First-principles data

Task: estimate the r2SCAN result for Ca$_3$GeN$_3$ in R$\bar{3}$.
Answer: principal component of the electric field gradient at the calcium site 3.65 ×10²¹ V/m², calcium electric field gradient (EFG) asymmetry parameter 0.74, Ca quadrupolar coupling magnitude 3.60 MHz, position of the highest-frequency peak in the calcium NQR spectrum 0.727 MHz, principal component of the electric field gradient at the germanium site -2.13 ×10²¹ V/m² and germanium electric field gradient (EFG) asymmetry parameter 0.00